Compound & Symmetry & System & Method & Remark & Result & measured \\
\hline
a-Al₀.₅₂Hf₀.₃₂Si₀.₁₆O₁.₄₉₁N₀.₁₆₆ & - & - & r²SCAN+rVV10 & a learned potential made the glass & vibrational entropy S_vib at 300 K 1.88 k_B per atom; zero-point energy (ZPE) 85.5 meV per atom & - \\
hexagonal HgO & - & - & r²SCAN+rVV10 & - & phonon entropy at 50 K 14.6 J/(mol K); phonon entropy at 100 K 31.0 J/(mol K); phonon entropy at 200 K 53.8 J/(mol K); phonon entropy at 298 K 69.8 J/(mol K); phonon entropy at 600 K 101.8 J/(mol K); phonon entropy at 1000 K 126.6 J/(mol K) & standard entropy 73.2 J/(mol K) (trigonal, 298.15 K) \\
Pd₆Y₅Ca & Immm & - & r²SCAN & - & convex hull distance ΔE_hull 20 meV per atom; atomization energy per atom 4.80 eV per atom; D(EF) 0.51 per eV per atom; γ_band 14.5 mJ/(mol K²); density 7.24 g/cm³ & - \\
Ba2SrO3 & Immm & - & r²SCAN & - & CV,m at 50 K 44.4 J/(mol K); CV,m at 100 K 91.8 J/(mol K); CV,m at 200 K 127.8 J/(mol K); CV,m at 298 K 138.6 J/(mol K); CV,m at 600 K 147.0 J/(mol K); CV,m at 1000 K 148.8 J/(mol K) & - \\
a-(HfO₂)₀.₇₄(SiO₂)₀.₁₈(MgO)₀.₀₈ & - & - & r²SCAN+rVV10 & a learned potential made the glass & vibrational entropy S_vib at 300 K 2.30 k_B per atom; zero-point energy (ZPE) 74.5 meV per atom & - \\
NaPd3Si2 & Imm2 & - & r²SCAN & - & convex hull distance ΔE_hull 0.0 meV per atom; atomization energy per atom 4.42 eV per atom; D(EF) 0.20 per eV per atom; γ_band 2.88 mJ/(mol K²); density 6.75 g/cm³ & density 6.68 g/cm³ (orthorhombic, directly measured, not X-ray density) \\
Ba3Pd2Ge4 & C2/m & - & r²SCAN & - & convex hull distance ΔE_hull 40 meV per atom; atomization energy per atom 4.04 eV per atom; D(EF) 0.41 per eV per atom; γ_band 8.64 mJ/(mol K²); density 6.21 g/cm³ & - \\
beta-MoB & Cmcm & - & PBEsol+DMFT & - & electronic specific heat coefficient 2.316 mJ/(mol K²) & MoB (phase not stated): Sommerfeld coefficient 2.32 mJ/(mol K²) \\
β-MoGe₂ & - & uniaxially strained by -3.6% along [100] & PBEsol+DMFT & - & electronic specific heat coefficient 2.433 mJ/(mol K²) & - \\
BaMg3In9 & C2/m & - & r²SCAN & - & convex hull distance ΔE_hull 50 meV per atom; atomization energy per atom 2.43 eV per atom; D(EF) 0.40 per eV per atom; γ_band 12.2 mJ/(mol K²); density 6.06 g/cm³ & - \\
Ti8N5 & P-4m2 & - & r²SCAN & - & convex hull distance ΔE_hull 44 meV per atom; atomization energy per atom 6.31 eV per atom; D(EF) 0.49 per eV per atom; γ_band 15.2 mJ/(mol K²); density 5.02 g/cm³ & - \\
Al₂Ga₃Ag₃ & C2/m & - & r²SCAN & - & convex hull distance ΔE_hull 132 meV per atom; atomization energy per atom 2.94 eV per atom; D(EF) 0.28 per eV per atom; γ_band 5.28 mJ/(mol K²); density 6.61 g/cm³ & - \\
PbC₄NH₅S₂ & P1̄ & - & r²SCAN+rVV10 & - & phonon entropy at 50 K 29 J/(mol K); phonon entropy at 100 K 68 J/(mol K); phonon entropy at 200 K 134 J/(mol K); phonon entropy at 298 K 188 J/(mol K); phonon entropy at 600 K 317 J/(mol K); phonon entropy at 1000 K 439 J/(mol K) & - \\
Bi₂Ni₂Sr & I4/mmm & - & r²SCAN & - & convex hull distance ΔE_hull 138 meV per atom; atomization energy per atom 3.42 eV per atom; D(EF) 0.48 per eV per atom; γ_band 5.70 mJ/(mol K²); density 8.81 g/cm³; formation energy per atom including spin-orbit coupling -0.246 eV per atom & - \\
GaVO4 & Cmcm & - & r²SCAN & - & CV,m at 50 K 10.8 J/(mol K); CV,m at 100 K 39.0 J/(mol K); CV,m at 200 K 83.4 J/(mol K); CV,m at 298 K 106.8 J/(mol K); CV,m at 600 K 135.0 J/(mol K); CV,m at 1000 K 144.0 J/(mol K) & - \\
Sn₂MoHfSe₈ & C2/m & (010)-plane biaxial strain: -2.25%, cell clamped out of plane & PBEsol+DMFT & - & electronic specific heat coefficient 34.52 mJ/(mol K²) & - \\
Al₈Au₄LaGe & I4/mmm & - & r²SCAN & - & convex hull distance ΔE_hull 0.0 meV per atom; atomization energy per atom 4.18 eV per atom; D(EF) 0.24 per eV per atom; γ_band 8.0 mJ/(mol K²); density 7.63 g/cm³; formation energy per atom including spin-orbit coupling -0.634 eV per atom & - \\
NbTiHf₂C₄ & P2/m & - & r²SCAN & - & convex hull distance ΔE_hull 22 meV per atom; atomization energy per atom 7.74 eV per atom; D(EF) 0.21 per eV per atom; γ_band 3.92 mJ/(mol K²); density 9.78 g/cm³; formation energy per atom including spin-orbit coupling -0.949 eV per atom & - \\
TaW4MoN6 & P-6m2 & +3% biaxial strain in the (11-20) plane, other dimensions held & PBEsol+DMFT & - & electronic specific heat coefficient 21.43 mJ/(mol K²) & - \\
LuCo3CuC & P6/mmm & on the lattice of LaCo3CuC & PBEsol+DMFT & - & electronic specific heat coefficient 18.804 mJ/(mol K²) & - \\
Ga₂CoZr₆ & P6̄2m & - & r²SCAN & - & phonon entropy at 50 K 31.5 J/(mol K); phonon entropy at 100 K 111.6 J/(mol K); phonon entropy at 200 K 240.3 J/(mol K); phonon entropy at 298 K 324.0 J/(mol K); phonon entropy at 600 K 477.0 J/(mol K); phonon entropy at 1000 K 591.3 J/(mol K) & - \\
PdNi₄Ru & P4/mmm & - & PBEsol+DMFT & - & electronic specific heat coefficient 31.698 mJ/(mol K²) & - \\
Pd₃LaGe & I4mm & - & r²SCAN & - & convex hull distance ΔE_hull 34 meV per atom; atomization energy per atom 4.83 eV per atom; D(EF) 0.50 per eV per atom; γ_band 5.95 mJ/(mol K²); density 9.15 g/cm³ & - \\
GaIn₂Hf₃ & P4/mmm & - & PET-MAD, harmonic, on a structure that the potential relaxed and DFT didn't & - & upper-to-lower edge frequency ratio of the lowest phonon band gap (machine-learning potential, 1 if no gap) 1; EZP (ML potential) 21.8 meV per atom; vibrational contribution to the entropy at T = 298 K (ML potential) 247.8 J/(mol K) & - \\
a-Si₅₃C₃₀H₁₀N₇ (2.502 g/cc) & - & - & r²SCAN+rVV10 & a learned potential made the glass & vibrational entropy S_vib at 300 K 1.41 k_B per atom; zero-point energy (ZPE) 105 meV per atom & - \\
PtPuH₆ & R3̄m & - & r²SCAN & - & convex hull distance ΔE_hull 0.0 meV per atom; atomization energy per atom 3.24 eV per atom; D(EF) 0.24 per eV per atom; γ_band 4.48 mJ/(mol K²); density 9.85 g/cm³; formation energy per atom including spin-orbit coupling -0.346 eV per atom & - \\
Al₈MoW₂ & C2/m & - & r²SCAN & - & convex hull distance ΔE_hull 0.0 meV per atom; atomization energy per atom 4.83 eV per atom; D(EF) 0.05 per eV per atom; γ_band 1.3 mJ/(mol K²); density 6.88 g/cm³; formation energy per atom including spin-orbit coupling -0.246 eV per atom & - \\
CaPdF6 & R-3 & - & r²SCAN & - & phonon entropy at 50 K 23.2 J/(mol K); phonon entropy at 100 K 63.2 J/(mol K); phonon entropy at 200 K 140.0 J/(mol K); phonon entropy at 298 K 200.0 J/(mol K); phonon entropy at 600 K 324.8 J/(mol K); phonon entropy at 1000 K 423.2 J/(mol K) & - \\
Ta3Mo & P4/nmm & - & r²SCAN & - & convex hull distance ΔE_hull 15 meV per atom; atomization energy per atom 7.48 eV per atom; D(EF) 1.09 per eV per atom; γ_band 10.24 mJ/(mol K²); density 15.3 g/cm³; formation energy per atom including spin-orbit coupling -0.115 eV per atom & - \\
MoAs₂ & Cmc2₁ & (001)-plane biaxial strain: +2%, cell clamped out of plane & PBEsol+DMFT & - & electronic specific heat coefficient 1.935 mJ/(mol K²) & - \\
ZnCu₂Ni & P4/mmm & - & r²SCAN & - & CV,m at 50 K 20.8 J/(mol K); CV,m at 100 K 59.6 J/(mol K); CV,m at 200 K 86.4 J/(mol K); CV,m at 298 K 93.6 J/(mol K); CV,m at 600 K 98.0 J/(mol K); CV,m at 1000 K 99.2 J/(mol K) & - \\
SnAu₃Mg & Pmmn & - & r²SCAN & - & convex hull distance ΔE_hull 67 meV per atom; atomization energy per atom 3.33 eV per atom; D(EF) 0.31 per eV per atom; γ_band 3.65 mJ/(mol K²); density 12.2 g/cm³; formation energy per atom including spin-orbit coupling -0.286 eV per atom & - \\